We ran DFT-r2SCAN on WAg2Cu [P4/mmm] and found that its volume of the conventional unit cell is 61.06 Å³ and its number of atoms in the cell is 4.
We ran DFT-r2SCAN on GaTa3N6 [P4/nmm] and found that its volume of the conventional unit cell (Z = 2) is 309.8 Å³.
We ran DFT-r2SCAN on Li$_2$ThBi$_2$ [P$\bar{3}$m1, #164] and found that its volume of the conventional unit cell (5 atoms) is 143.3 Å³.
When GaAl$_3$As$_3$Sb [Cm, #8] is calculated with PET-OMat-S (machine-learned potential), the volume of the conventional unit cell is 401.4 Å³ and the number of formula units Z is 2.
We ran PET-OMat-S (machine-learned potential) on RbO3Cl [R3m] and found that its volume of the conventional unit cell (hexagonal axes, Z = 3) is 301.9 Å³.
When HfZr$_2$Ru$_4$Ge$_4$ [Immm, #71] is calculated with r2SCAN+rVV10, the volume of the conventional unit cell is 358.8 Å³ and the number of atoms in the cell is 22.
When Cs$_4$Ge(P$_2$Se$_6$)$_2$ [Pca2$_1$, #29] is calculated with revPBE+D3, the volume of the conventional unit cell (84 atoms) is 2624 Å³.
When NiAl [P6$_3$/mmc, #194] is calculated with DFT (LDA), the volume of the conventional unit cell (4 atoms) is 47.12 Å³ and the volume per atom is 11.78 Å³.